[r²SCAN] Ta2Ir2Au (space group P4/mbm): resistivity times mean free path along worst axis = 16.7 ×10⁻¹⁶ Ω m²
[r²SCAN] Ca₃Pd (space group Cmcm, No. 63): absorption of a small sphere in water (400 to 700 nm) = 54 μm²/μm³, absorption of a small sphere in water (700 to 1350 nm) = 5.3 μm²/μm³